Calculated properties

trigonal SnAl<sub>6</sub>Pb<sub>2</sub>Si<sub>6</sub>O<sub>24</sub> in P-3, No. 147 by DFT (r2SCAN) -> density 3.86 g cm⁻³, decomposition energy (negative if stable) 22 meV atom⁻¹, cohesive energy 6.12 eV atom⁻¹
Heusler SnPd<sub>2</sub>Sc by DFT (r2SCAN) -> density 8.93 g cm⁻³, decomposition energy (negative if stable) -36 meV atom⁻¹, cohesive energy 4.74 eV atom⁻¹, D(E<sub>F</sub>) 0.42 per eV per atom
monoclinic Ir<sub>2</sub>Nd<sub>5</sub>O<sub>12</sub> in C2/m, No. 12 by DFT (r2SCAN) -> density 7.73 g cm⁻³, decomposition energy (negative if stable) -20 meV atom⁻¹
tetragonal Rh<sub>2</sub>MgB<sub>2</sub> in I4/mmm, No. 139 by DFT (r2SCAN) -> density 7.208 g cm⁻³, average nearest-neighbor distance 2.173 Å, a-axis length 3.783 Å, unit cell dimension c 8.106 Å, mean Rh-site bond distance (CN = 4) 2.187 Å
monoclinic ZrBiO<sub>4</sub> in P2/c, No. 13 by DFT (r2SCAN) -> density 7.36 g cm⁻³, decomposition energy (negative if stable) 82 meV atom⁻¹, cohesive energy 5.56 eV atom⁻¹
Sc12Ni6Bi in Im-3 by DFT (r2SCAN) -> density 4.92 g cm⁻³
orthorhombic AlYTe<sub>3</sub> in Ama2, No. 40 by r2SCAN+rVV10 (remark: elastically unstable) -> density 4.58 g cm⁻³
orthorhombic HgBaGeS<sub>4</sub> in Ama2, No. 40 by r2SCAN+rVV10 -> density 4.83 g cm⁻³, cohesive energy 3.81 eV atom⁻¹
tetragonal Sr<sub>5</sub>Si<sub>2</sub>P in I4/mcm, No. 140 by r2SCAN+rVV10 -> density 3.57 g cm⁻³, decomposition energy (negative if stable) 29 meV atom⁻¹, cohesive energy 3.57 eV atom⁻¹, D(E<sub>F</sub>) 0.03 per eV per atom
trigonal In<sub>3</sub>Lu<sub>2</sub>P<sub>5</sub> in P3m1, No. 156 by r2SCAN+rVV10 -> density 5.99 g cm⁻³, decomposition energy (negative if stable) 44 meV atom⁻¹, cohesive energy 4.38 eV atom⁻¹, D(E<sub>F</sub>) 0.05 per eV per atom
orthorhombic MnFe<sub>2</sub>Si in Ama2, No. 40 by DFT (r2SCAN) -> density 6.85 g cm⁻³, cohesive energy 4.46 eV atom⁻¹, D(E<sub>F</sub>) 0.729 per eV per atom
hexagonal Rh<sub>2</sub>FeCuO<sub>5</sub> in P-6m2, No. 187 by r2SCAN+U+rVV10 -> density 6.66 g cm⁻³, decomposition energy (negative if stable) 44 meV atom⁻¹
tetragonal Zr<sub>4</sub>MgN<sub>5</sub> in I4/m, No. 87 by DFT (LDA) -> density 6.75 g cm⁻³, decomposition energy (negative if stable) 8 meV atom⁻¹, D(E<sub>F</sub>) 0.21 per eV per atom
kesterite SnFeAg<sub>2</sub>S<sub>4</sub> by DFT (r2SCAN) -> density 4.69 g cm⁻³, decomposition energy (negative if stable) 14 meV atom⁻¹, cohesive energy 3.58 eV atom⁻¹ [measured: SnFeAg2S4 (hocartite, tetragonal, I-42m): density = 4.77 g/cm³]
melt-quenched amorphous Si<sub>0.46</sub>Te<sub>0.31</sub>Ag<sub>0.13</sub>Ge<sub>0.1</sub> by r2SCAN+rVV10 (remark: a learned potential made the glass) -> density 4.870 g cm⁻³, modulus of elasticity in tension 52.701 GPa, mean number of nearest neighbours 3.930, average bond length 2.578 Å, E<sub>form</sub> 0.148 eV atom⁻¹
monoclinic V<sub>3</sub>Al<sub>5</sub>Be<sub>4</sub>O<sub>16</sub> in P2<sub>1</sub>/m, No. 11 by r2SCAN+U -> density 3.97 g cm⁻³, decomposition energy (negative if stable) 7 meV atom⁻¹
orthorhombic Cu<sub>2</sub>RhTi<sub>2</sub>Ge<sub>2</sub>Si<sub>2</sub> in P2<sub>1</sub>2<sub>1</sub>2<sub>1</sub>, No. 19, non-spin-polarized by DFT (r2SCAN) -> density 6.81 g cm⁻³, cohesive energy 4.81 eV atom⁻¹, D(E<sub>F</sub>) 0.368 per eV per atom
melt-quenched amorphous Ta<sub>0.56</sub>Si<sub>0.29</sub>Hf<sub>0.15</sub>O<sub>2.28</sub> by r2SCAN+rVV10 (remark: a learned potential made the glass) -> density 6.193 g cm⁻³, modulus of elasticity in tension 87.570 GPa, average cation coordination 5.142, average bond length 1.896 Å, E<sub>form</sub> -3.094 eV atom⁻¹
melt-quenched amorphous Al<sub>0.58</sub>Sc<sub>0.22</sub>Si<sub>0.2</sub>O<sub>1.6</sub> by r2SCAN+rVV10 (remark: a learned potential made the glass) -> density 3.09 g cm⁻³
trigonal Sn<sub>2</sub>Rh<sub>3</sub> in P-3m1, No. 164 by DFT (r2SCAN) -> density 10.19 g cm⁻³, decomposition energy (negative if stable) 72 meV atom⁻¹, cohesive energy 4.92 eV atom⁻¹, D(E<sub>F</sub>) 0.28 per eV per atom
6H-FeBaO<sub>3</sub> by DFT (r2SCAN) -> density 6.42 g cm⁻³, decomposition energy (negative if stable) 23 meV atom⁻¹, cohesive energy 5.28 eV atom⁻¹, D(E<sub>F</sub>) 0.22 per eV per atom [measured: FeBaO3 (perovskite type): density = 6.303 g/cm³ (X-ray cell volume)]
CeGa3Pd in Cmcm, No. 63 by DFT (r2SCAN) -> density 7.83 g cm⁻³
monoclinic Pt<sub>3</sub>Mo in C2/m, No. 12 by DFT-PBEsol -> density 18.95 g cm⁻³, decomposition energy (negative if stable) 3 meV atom⁻¹, D(E<sub>F</sub>) 0.68 per eV per atom
monoclinic Pd<sub>4</sub>Ni<sub>2</sub>Co<sub>6</sub>Fe<sub>3</sub> in Cm, No. 8, Cm configuration, 33% heteroatomic pairs by DFT-PBEsol -> density 9.914 g cm⁻³, average nearest-neighbor distance 2.491 Å, a-axis length 4.457 Å, b-axis length 7.727 Å, unit cell dimension c 10.45 Å, lattice parameter β (conventional cell) 98.03 degrees
DyScSb2 in R-3m by DFT (r2SCAN) -> density 6.81 g cm⁻³, decomposition energy (negative if stable) 8 meV atom⁻¹, D(E<sub>F</sub>) 0.13 per eV per atom
CaTi<sub>0.875</sub>V<sub>0.125</sub>O<sub>3</sub> in Pnma, No. 62, configurationally random alloy by r2SCAN+U -> density 4.07 g cm⁻³, (V − V<sub>Vegard</sub>)/V<sub>Vegard</sub> 0.1 %
orthorhombic NiCa<sub>3</sub>P<sub>2</sub> in Pnma, No. 62 by DFT (r2SCAN) -> density 3.11 g cm⁻³, decomposition energy (negative if stable) 34 meV atom⁻¹, cohesive energy 4.02 eV atom⁻¹, D(E<sub>F</sub>) 0.12 per eV per atom
tetragonal FeWV<sub>2</sub> in P4/mmm, No. 123 by DFT (r2SCAN) -> density 10.4 g cm⁻³
melt-quenched amorphous La<sub>0.83</sub>Zr<sub>0.17</sub>O<sub>1.58</sub> by r2SCAN+rVV10 (remark: a learned potential made the glass) -> density 6.20 g cm⁻³
Tl10Sr9O14 in C2/m by DFT (r2SCAN) -> density 7.49 g cm⁻³, decomposition energy (negative if stable) 20 meV atom⁻¹, cohesive energy 4.26 eV atom⁻¹
monoclinic Au<sub>2</sub>SbI in P2<sub>1</sub>/m, No. 11 by r2SCAN+rVV10 -> density 9.37 g cm⁻³, decomposition energy (negative if stable) 67 meV atom⁻¹, cohesive energy 3.04 eV atom⁻¹, D(E<sub>F</sub>) 0.22 per eV per atom
monoclinic Mg<sub>2</sub>Cu<sub>2</sub>O<sub>3</sub> in P2, No. 3 by DFT (r2SCAN) -> density 5.02 g cm⁻³, decomposition energy (negative if stable) 54 meV atom⁻¹, cohesive energy 4.68 eV atom⁻¹, D(E<sub>F</sub>) 0.05 per eV per atom